Simulation summary

double perovskite LiLa₂MoO₆, Va_La[0], 40-atom cell, from the pure elements by r2SCAN => formation energy E_f 5.47 eV
BaIr2GaSn (space group P4/nmm) by r2SCAN => formation energy -0.50 eV per atom
ZrPd (space group P4/nmm), on the lattice of NbPd by HSE06 (remark: doubtful) => average electron speed at the Fermi level 3.842 10⁵ m/s
K4ZnSb2 (space group R-3m) by r2SCAN => ε(0) 7.8
KCrP₂O₅S₂ (space group C2, No. 5) by r2SCAN => effective density of states at the valence band edge at room temperature 3.4e+20 cm⁻³, separation of the two highest valence bands in the VBM spin channel 0.05 eV, absolute energy difference between the majority- and minority-spin VBMs 0.78 eV
FrIn₅S₈ (space group C2/m, No. 12) by r2SCAN => hole mass 15° off [101̄] 0.94 m_0, b-axis hole mass mh,b 1.6 m_0, hole mass 24° off [101] 2.9 m_0
BaSrPd₂Al₄ (space group Amm2, No. 38) by PET-OMAD-S (machine-learned potential) => bulk modulus 55 GPa
Cu2Ti3CrS8 (space group R-3m), Sb substituting for S (next to 1 Cu and 3 Ti), 1 in 16 by r2SCAN+rVV10 (remark: not the ground state) => substitutional energy 2.89 eV
MgHfIr₂ (space group Fm3̄m, No. 225) by SOGGA => formation energy -0.76 eV per atom
K₃ErSc₂Te₆ (space group C2/m, No. 12) by r2SCAN+rVV10 => conduction-band effective mass 0.65 m_0
HgBeS₂ (space group Pmn2₁, No. 31) by r2SCAN (remark: without LO-TO splitting) => ω_max(Γ) 557 cm⁻¹
Cu₂ZrF₈ (space group I222, No. 23) by r2SCAN => E_hull 38 meV per atom, cohesive energy per atom 4.67 eV per atom, calculated density 4.44 g cm⁻³
gallium(III) arsenide (GaAs), Va_As-Te_As by HSE06 (remark: the host may rearrange around Te_As–v_As(0); Te_As–v_As can rearrange into a lower defect) => transition level ε(+2/0) measured from the VBM 0.51 eV, transition level ε(+2/0) measured down from the CBM 0.84 eV
lutetium tantalate (LuTaO₄) (space group Cmc2₁, No. 36), +1% uniaxial strain along [001] by r2SCAN => theoretical band-gap energy 3.98 eV
Pd₃Au (space group I4/mmm, No. 139) by r2SCAN => cell volume per atom 15.6 Å3/atom
HfZrTiNiPd₃As₄ (space group Pm, No. 6) by r2SCAN => 4p-projected local density of states at the Fermi level per eV per arsenic atom 0.062
CaY₂Mg (space group P4/mmm, No. 123) by r2SCAN => L* (CIELAB colour) 80, color coordinate a* 1, b* 2, metric chroma C*ab 2
B20 PdAl by r2SCAN => elastic constant C11 273 GPa, elastic constant C12 113 GPa, elastic constant C44 69.7 GPa
Hg3Zn2SeTe4 (space group Imm2), neutral Se-on-Te antisite (site 4 of 4), 30-atom cell by r2SCAN+D3(BJ) => theoretical occupied-unoccupied gap 0.124 eV
Mn₂FeAs (space group F4̄3m, No. 216), +3% biaxial strain in the (110) plane by BEEF-vdW (remark: doubtful) => total magnetic moment per atom 0.75 μB/atom
BaInGaF₆ (space group P3m1, No. 156), Va_F, site 3d at 0.51 0.49 0.9 by r2SCAN with HSE06 band edges => transition level ε(0/−1) measured from the VBM 2.54 eV, transition level ε(0/−1) measured down from the CBM 2.27 eV
YMgFe₂O₆ (space group P1, No. 1) by HSE06 => max abs(m) in Fe atomic spheres 3.94 Bohr magnetons
Nb₃Pt/SiO₂ interface by r2SCAN with HSE06 band edges (remark: a learned potential made the glass; doubtful) => EF − Ev at the interface 5.114 eV
Nd2Co2Al (space group Immm) by r2SCAN (remark: 4f moments left out) => total magnetic moment per atom 0.47 μB/atom
Ba3Ta6Si4O26 (space group P-62m) by r2SCAN shifted to the HSE06 gap => photon energy at which the direct absorption coefficient reaches 1 μm⁻¹ 5.15 eV, theoretical blueshift of the absorption onset from the bandgap 0.49 eV, photon energy at which the direct absorption coefficient reaches 10 μm⁻¹ 5.42 eV, α_dir(589 nm) 0.00 per μm, theoretical maximum power conversion efficiency of a 0.5 μm thick solar cell from direct absorption 0.0 %
type-IV clathrate Si (space group P6/mmm) by r2SCAN => E_hull 111 meV per atom, cohesive energy per atom 4.56 eV per atom, calculated density 2.01 g cm⁻³ [experiment: Si (diamond structure, Fd-3m): cohesive energy = 4.63 eV per atom; Si (phase not stated): density = 2.33 g/cm³ (77 K)]
lithium potassium molybdate (KLiMoO₄) (space group Cc, No. 9) by HSE06 => theoretical min. direct gap 6.14 eV, theoretical Eg^SOC 6.13 eV
ZnIn₂Ga₂ (space group P4/mbm, No. 127) by r2SCAN => width of the hyperbolic region 0.00 eV, interband ε2 averaged over 800–2500 nm 93
C₆H₄N₂S₂ (space group P2₁/c, No. 14) by r2SCAN+rVV10 => bulk modulus 15 GPa
Sr₂Rh₃ZnGa₄ (space group P4̄m2, No. 115) by r2SCAN => absorptive part of the interband relative permittivity at 3 eV 7.9, absorptive part of the interband relative permittivity at 5 eV 4.0
TaFeB₄ (space group P6/mmm, No. 191) by r2SCAN => 5d-projected local density of states at the Fermi level per eV per tantalum atom 0.28, 3d-projected local density of states at the Fermi level per eV per iron atom 0.68, 2p-projected local density of states at the Fermi level per eV per boron atom 0.049
GaV2O4 (space group I41/amd) by r2SCAN+U => logarithmic volume derivative of the magnetic moment 0.25, bulk modulus under hydrostatic loading 208 GPa